Calculated properties

crystal & space group & theory & result & measured \\
\hline
Ni4Cu & Immm & r2SCAN & energy above hull (E_hull) 35 meV/atom; cohesive energy 4.47 eV/atom; total DOS at the Fermi energy 0.99 per eV per atom; band-structure Sommerfeld coefficient γ_band 11.65 mJ/(mol K²); density 9.29 g cm⁻³ & - \\
LaAu6Si2 & P4/mmm & r2SCAN & energy above hull (E_hull) 13 meV/atom; cohesive energy 4.16 eV/atom; total DOS at the Fermi energy 0.38 per eV per atom; band-structure Sommerfeld coefficient γ_band 8.10 mJ/(mol K²); density 13.53 g cm⁻³; spin-orbit-corrected formation energy per atom -0.408 eV/atom & - \\
FeCrSe4 & C2/m & r2SCAN+rVV10 & energy above hull (E_hull) 46 meV/atom; cohesive energy 3.72 eV/atom; total DOS at the Fermi energy 0.35 per eV per atom; band-structure Sommerfeld coefficient γ_band 4.92 mJ/(mol K²); density 5.86 g cm⁻³ & - \\
Gd2Co2Al & Immm & r2SCAN & energy above hull (E_hull) 32 meV/atom; cohesive energy 4.45 eV/atom; total DOS at the Fermi energy 0.76 per eV per atom; band-structure Sommerfeld coefficient γ_band 8.90 mJ/(mol K²); density 7.94 g cm⁻³ & - \\
La2Ni3 & Cmcm & r2SCAN & energy above hull (E_hull) 12 meV/atom; cohesive energy 4.62 eV/atom; total DOS at the Fermi energy 0.80 per eV per atom; band-structure Sommerfeld coefficient γ_band 9.40 mJ/(mol K²); density 7.30 g cm⁻³ & - \\
Ba2IrPdAl4 & Amm2 & r2SCAN & energy above hull (E_hull) 1 meV/atom; cohesive energy 4.37 eV/atom; total DOS at the Fermi energy 0.58 per eV per atom; band-structure Sommerfeld coefficient γ_band 10.96 mJ/(mol K²); density 5.80 g cm⁻³; spin-orbit-corrected formation energy per atom -0.658 eV/atom & - \\
TiPt3Al2 & Pmmm & r2SCAN & energy above hull (E_hull) 51 meV/atom; cohesive energy 5.84 eV/atom; total DOS at the Fermi energy 0.41 per eV per atom; band-structure Sommerfeld coefficient γ_band 5.76 mJ/(mol K²); density 12.84 g cm⁻³; spin-orbit-corrected formation energy per atom -0.998 eV/atom & - \\
Ni2MnTe3 & C2/m & r2SCAN & energy above hull (E_hull) 64 meV/atom; cohesive energy 3.49 eV/atom; total DOS at the Fermi energy 0.66 per eV per atom; band-structure Sommerfeld coefficient γ_band 9.30 mJ/(mol K²); density 6.89 g cm⁻³; spin-orbit-corrected formation energy per atom -0.262 eV/atom & - \\
YBi4S7 & Cm & r2SCAN+rVV10 & energy above hull (E_hull) 75 meV/atom; cohesive energy 3.78 eV/atom; total DOS at the Fermi energy 0.23 per eV per atom; band-structure Sommerfeld coefficient γ_band 6.5 mJ/(mol K²); density 6.21 g cm⁻³; spin-orbit-corrected formation energy per atom -0.708 eV/atom & - \\
Yb4AmO(BO3)3 & Cm & r2SCAN & energy above hull (E_hull) 6 meV/atom; cohesive energy 6.29 eV/atom; total DOS at the Fermi energy 0.90 per eV per atom; band-structure Sommerfeld coefficient γ_band 38.2 mJ/(mol K²); density 8.03 g cm⁻³; spin-orbit-corrected formation energy per atom -3.096 eV/atom & - \\
Ba2Mg12Al5 & R-3m & r2SCAN & energy above hull (E_hull) 35 meV/atom; cohesive energy 2.32 eV/atom; total DOS at the Fermi energy 0.31 per eV per atom; band-structure Sommerfeld coefficient γ_band 14.1 mJ/(mol K²); density 2.56 g cm⁻³ & - \\
MgNi2B2 & I4/mmm & r2SCAN & energy above hull (E_hull) 87 meV/atom; cohesive energy 4.94 eV/atom; total DOS at the Fermi energy 0.59 per eV per atom; band-structure Sommerfeld coefficient γ_band 6.90 mJ/(mol K²); density 5.54 g cm⁻³ & - \\
TiCu5Zn6 & Immm & r2SCAN & energy above hull (E_hull) 54 meV/atom; cohesive energy 2.84 eV/atom; total DOS at the Fermi energy 0.30 per eV per atom; band-structure Sommerfeld coefficient γ_band 8.4 mJ/(mol K²); density 8.07 g cm⁻³ & - \\
Y4CuGe8 & Pmm2 & r2SCAN & energy above hull (E_hull) 26 meV/atom; cohesive energy 4.59 eV/atom; total DOS at the Fermi energy 0.32 per eV per atom; band-structure Sommerfeld coefficient γ_band 9.9 mJ/(mol K²); density 6.24 g cm⁻³ & - \\
La4CoPt & C2/c & r2SCAN & energy above hull (E_hull) 72 meV/atom; cohesive energy 4.78 eV/atom; total DOS at the Fermi energy 0.92 per eV per atom; band-structure Sommerfeld coefficient γ_band 13.02 mJ/(mol K²); density 7.54 g cm⁻³; spin-orbit-corrected formation energy per atom -0.419 eV/atom & - \\
MoFe & R-3m & r2SCAN & energy above hull (E_hull) 144 meV/atom; cohesive energy 5.00 eV/atom; total DOS at the Fermi energy 0.93 per eV per atom; band-structure Sommerfeld coefficient γ_band 4.40 mJ/(mol K²); density 9.35 g cm⁻³ & MoFe (P42/mnm): density 9 g/cm³ \\
CrP2 (chromium diphosphide) & Cmc21 & r2SCAN & energy above hull (E_hull) 96 meV/atom; cohesive energy 3.75 eV/atom; total DOS at the Fermi energy 0.07 per eV per atom; band-structure Sommerfeld coefficient γ_band 0.54 mJ/(mol K²); density 4.93 g cm⁻³ & - \\
Y2Ni2Pd & Immm & r2SCAN & energy above hull (E_hull) 68 meV/atom; cohesive energy 4.85 eV/atom; total DOS at the Fermi energy 0.81 per eV per atom; band-structure Sommerfeld coefficient γ_band 9.55 mJ/(mol K²); density 7.26 g cm⁻³ & - \\
Ti3RhPt2 & P4/mmm & r2SCAN & energy above hull (E_hull) 35 meV/atom; cohesive energy 6.05 eV/atom; total DOS at the Fermi energy 0.75 per eV per atom; band-structure Sommerfeld coefficient γ_band 10.62 mJ/(mol K²); density 11.62 g cm⁻³; spin-orbit-corrected formation energy per atom -0.900 eV/atom & - \\
Sc12Co6Pt & Im-3 & r2SCAN & energy above hull (E_hull) 94 meV/atom; cohesive energy 4.59 eV/atom; total DOS at the Fermi energy 0.80 per eV per atom; band-structure Sommerfeld coefficient γ_band 35.9 mJ/(mol K²); density 5.15 g cm⁻³; spin-orbit-corrected formation energy per atom -0.258 eV/atom & - \\
Sn4SbP2 & R-3m & r2SCAN+rVV10 & energy above hull (E_hull) 49 meV/atom; cohesive energy 3.39 eV/atom; total DOS at the Fermi energy 0.26 per eV per atom; band-structure Sommerfeld coefficient γ_band 4.27 mJ/(mol K²); density 6.27 g cm⁻³; spin-orbit-corrected formation energy per atom 0.013 eV/atom & - \\
V2CrPt9 & P4/mmm & r2SCAN & energy above hull (E_hull) 0.0 meV/atom; cohesive energy 5.80 eV/atom; total DOS at the Fermi energy 0.89 per eV per atom; band-structure Sommerfeld coefficient γ_band 25.3 mJ/(mol K²); density 17.87 g cm⁻³; spin-orbit-corrected formation energy per atom -0.459 eV/atom & - \\
Ba2SnN2 & Cmce & r2SCAN & energy above hull (E_hull) 137 meV/atom; cohesive energy 3.99 eV/atom; total DOS at the Fermi energy 0.07 per eV per atom; band-structure Sommerfeld coefficient γ_band 0.75 mJ/(mol K²); density 5.87 g cm⁻³; spin-orbit-corrected formation energy per atom -0.609 eV/atom & - \\
MgNi2O4 & Cmcm & r2SCAN+U & energy above hull (E_hull) 83 meV/atom; total DOS at the Fermi energy 0.19 per eV per atom; band-structure Sommerfeld coefficient γ_band 3.08 mJ/(mol K²); density 5.47 g cm⁻³ & - \\